First-principles data

r2SCAN gives Y3BC3 in Cmcm a shear modulus of 54.8 GPa, an elastic modulus (E) of 143 GPa, a Poisson's ratio ν of 0.30, a mass density of 4.91 g/cm³, an inverse volume compressibility of 121 GPa and a universal anisotropy index A^U of 1.9. HSE06 predicts that Ti3VCrN5 in R3m (+1% biaxial strain in the (0001) plane) (remark: doubtful: the cell isn't fully relaxed) has a magnetic moment of 0.38 μ_B/atom.